Simulation summary

CsSnI3 (space group No. 65) by r²SCAN → conventional cell volume (Z = 4) 959.2 Å³